Computed values

LaAsTe in P4/nmm / DFT-PBE / net magnetisation: 0.00 μB per formula unit
MoIn4 in Immm / DFT-PBEsol (remark: another spin order may be lower) / M_tot per f.u.: 1.16 μB
KGaS2 in I-42d / DFT-r2SCAN / total spin moment: 0.00 μB/formula unit
Ni4Pt in C2/m, no. 12 / DFT-PBEsol (remark: another spin order may be lower) / magnetic moment: 2.95 μB/formula unit
NaH4BO4 in C2, no. 5 / DFT-r2SCAN / total spin moment: 0.00 μB/formula unit
Zr8O15 in P1, no. 1 / DFT-r2SCAN / net moment: 0.00 μB/formula unit
MgCd2NpO6 in P21/c / r²SCAN+U / total magnetic moment: 1.0 μB per formula unit
Zr10Hf5YO29Cl in P1, no. 1 / SCAN / net moment per formula unit: 0.00 μB
InAuSc2 in P4/mmm, no. 123 / DFT-r2SCAN / net magnetisation: 0.00 μB per formula unit
NbTiAlO6 in Pc, no. 7 / BEEF-vdW / magnetic moment: 0.00 μB/formula unit
RhPrAs in I4_1md, no. 109 / DFT-r2SCAN (remark: 4f moments left out) / net magnetisation: 0.00 μB per formula unit
AuNi4 in R-3m, no. 166 / DFT-HSE06 (remark: doubtful: the cell isn't fully relaxed; another spin order may be lower) / magnetic moment: 3.72 μB per formula unit
MnMgTeO6 in P312, no. 149 / DFT-r2SCAN (remark: not the ground state) / net magnetic moment: 3.00 μB per formula unit
Re2Cr5Sc4O28 in P1, no. 1 / r²SCAN+rVV10 / magnetic moment per formula unit: 0.00 μB
Al6Cu2NiMn3 in P2/m, no. 10 / SCAN (remark: another spin order may be lower) / total magnetic moment: 7.92 μB/formula unit
NbRhSb in P63mc / DFT-r2SCAN / total spin moment: 0.00 μB per formula unit
ScAsO4 in P2_1/c, no. 14 / DFT-PBE / magnetic moment per formula unit: 0.00 μB
CuMg3O4 in C2/m, no. 12 / PBE+D3(BJ) (remark: other calculations of this phase find no net moment) / magnetic moment: 1.00 μB per formula unit
Ga2Cr2SeS5 in Cm, no. 8 / optB88-vdW (remark: another spin order may be lower) / magnetic moment: 6.0 μB per formula unit
Pb13Pd4Ca3 in Pm-3n, no. 223 / DFT-r2SCAN / magnetic moment per formula unit: 0.00 μB
AlCo4La in Cmmm, no. 65 / DFT-r2SCAN / net moment: 0.00 μB/formula unit
NiPbRb2F6 in Fm-3m, no. 225 / r²SCAN+U / magnetic moment: 0.00 μB/formula unit
SrMnCoGe2 in P4/nmm / DFT-r2SCAN / net moment: 0.00 μB/formula unit
L21 InCu2Sc / r²SCAN+rVV10 / total spin moment per formula unit: 0.00 μB
Pt3Sc in R-3m, no. 166 / DFT-r2SCAN / magnetic moment per formula unit: 0.00 μB
GdAlTe2 in P1 / TPSSh (remark: another spin order may be lower) / total magnetic moment: 7.0 μB/formula unit
Mg17Ba2 in R-3m, no. 166 / DFT-r2SCAN / magnetic moment: 0.00 μB/formula unit
Zn3Co2Hf3 in Cmcm, no. 63 / DFT-r2SCAN / net magnetic moment: 0.00 μB/formula unit
In23MnAs8Se23Br in Cm, no. 8 / r²SCAN+rVV10 (remark: the magnetic order is undecided) / total magnetic moment: 5.00 μB/formula unit
RuCoCu2Al2 in Fmm2 / DFT-HSE06 (remark: another spin order may be lower) / total magnetic moment: 3.20 μB per formula unit
MnFeC6N6 in Fm-3m, no. 225 / DFT-r2SCAN / total magnetic moment: 3.00 μB per formula unit
Sn6Co4Te3S3 in R3, no. 146 / DFT-r2SCAN / net magnetic moment: 0.00 μB per formula unit